formula  symmetry  case  method  remark  result
HfCrAgS₄  P2/m  -  r2SCAN  -  electron mass (along b) 0.27 m_e; electron mass (along [10−1]) 2.0 m_e; electron mass (at 21° from a) 3.9 m_e
NiCu₂Ba₂F₁₂  P1̄  -  r2SCAN+U and HSE06  -  strongest infrared line 452 cm-1; strongest infrared line's intensity 458 km/mol; total infrared intensity 3721 km/mol; highest polar longitudinal frequency 574 cm-1
Y₇LaO₁₂  I2₁2₁2₁  T = 600 K  r2SCAN  -  lattice thermal conductivity 4.4 W/(m K); isotopically pure lattice thermal conductivity 4.4 W/(m K); lattice thermal conductivity in 100 nm grains 3.0 W/(m K); lattice thermal diffusivity 1.7 mm²/s; isochoric heat capacity 2.56 MJ/(m³ K); heat capacity weighted anharmonic linewidth percent of frequency 3.4
Sr₂BaO₃  Immm  T = 300 K  r2SCAN  -  frequency below which heat is carried (50%) 48 cm-1; frequency below which heat is carried (90%) 184 cm-1
AgHfB  Cmcm  -  r2SCAN  -  resistivity times mean free path along worst axis 60.3 ×10⁻¹⁶ Ω m²
BiSbS3  Pnma  Bi migration by the vacancy mechanism, charge: 3, path: the easiest  HSE06 on a learned potential's paths  -  migration barrier 1.38 eV
CuPd₂Ni₃  C2/m  -  r2SCAN  -  plasma frequency 5.44 eV; rms Fermi velocity 4.09 ×10⁵ m/s; resistivity times mean free path 9.22 ×10⁻¹⁶ Ω m²; lowest plasma frequency 5.12 eV; highest plasma frequency 5.70 eV; resistivity times mean free path along best axis 8.21 ×10⁻¹⁶ Ω m²
TaCuBa₂O₆  Fm3̄m  -  r2SCAN shifted to the HSE06 gap  -  refractive index at long wavelengths 2.79; electronic permittivity 7.76; refractive index at 589 nm 4.65; onset of direct absorption at 1 per μm 2.09 eV; computed onset above band gap 0.09 eV; onset of direct absorption at 10 per μm 2.14 eV
monoclinic TiBa₂O₄  -  -  PBE0  -  computed band gap 6.50 eV
GdVₓCr₁₋ₓO₃ (x = 0.25)  Pnma  disordered solid solution  HSE06  -  computed band gap 3.01 eV
ZnMg₄Ge₄Te₉  R3m  -  r2SCANh  -  formation energy -0.50 eV/atom
DyBa₂TlS₅  Cmc2₁  -  r2SCAN+rVV10 shifted to the HSE06 gap  -  refractive index at long wavelengths 2.48; electronic permittivity 6.14; refractive index at 589 nm 2.72; birefringence at long wavelengths 0.123; birefringence at 589 nm 0.274; onset of direct absorption at 1 per μm 1.73 eV
InB₃Sb₂As₂  Amm2  -  r2SCAN  -  volume 19.5 Å³/atom
Ta₅As₄  I4/m  -  r2SCAN  without LO-TO splitting  highest zone-center phonon frequency 254 cm-1
Ru3Ga2B2  Cmmm  +3.6% uniaxial strain along [001]  r2SCAN  -  volume 11.4 Å³/atom
BiBaSe₃  C2/m  -  r2SCAN shifted to the HSE06 gap + SOC  -  refractive index at 589 nm (along b) 2.11; refractive index at 589 nm (nearly perpendicular to the bc plane) 3.71; refractive index at 589 nm (at 6° from c) 4.01